{"compound": "Cr3SeI7", "space_group": "P3m1, #156", "method": "r2SCAN+U+rVV10", "V_zz at the Cr nucleus [×10²¹ V/m²]": -0.84, "EFG asymmetry parameter η at the Cr site": 0.08, "size of the Cr NMR quadrupolar coupling C_Q [MHz]": 3.03, "highest nuclear quadrupole resonance frequency of chromium [MHz]": 1.52, "V_zz at the Se nucleus [×10²¹ V/m²]": -5.85, "EFG asymmetry parameter η at the Se site": 0.00}
{"compound": "TiGeO4", "space_group": "P2_1/c, #14", "system": "Ti-site Cr (Cr_Ti)", "method": "r2SCAN with HSE06 band edges", "number of unpaired electrons in the +1 charge state": 1, "number of unpaired electrons in the 0 charge state": 2, "number of unpaired electrons in the -1 charge state": 3}
{"compound": "Sn2CoY2", "space_group": "C2/m, #12", "method": "r2SCAN", "magnitude of the Co spin magnetic moment with spin-orbit coupling [μB]": 1.39}
{"compound": "Si", "space_group": "C2/m, #12", "method": "r2SCAN", "E_compound − E_competing phases [meV/atom]": 104}
{"compound": "Mg56Si7CN48", "space_group": "F222, #22", "method": "r2SCAN", "heat of formation [eV atom⁻¹]": -0.92}
{"compound": "ZrNbGe", "space_group": "P4/nmm", "method": "r2SCAN", "V/N [Å³/atom]": 18.7}
{"compound": "Al3LaSrO7", "space_group": "Cmm2, #35", "method": "r2SCAN", "r.m.s. amplitude of vibration of strontium parallel to the a axis at 298 K [Å]": 0.071, "rms displacement u_rms of Sr along [010] at T = 298 K [Å]": 0.097, "298 K rms displacement ⟨u_c²⟩^(1/2) of strontium atoms [Å]": 0.082, "r.m.s. amplitude of vibration of lanthanum parallel to the a axis at 298 K [Å]": 0.087, "rms displacement u_rms of La along [010] at T = 298 K [Å]": 0.062, "298 K rms displacement ⟨u_c²⟩^(1/2) of lanthanum atoms [Å]": 0.073}
{"compound": "Sn2Mg3CuS8", "space_group": "Imm2, #44", "method": "r2SCAN", "normalized first moment of the occupied S 3p projected density of states about E_F [eV]": -2.28}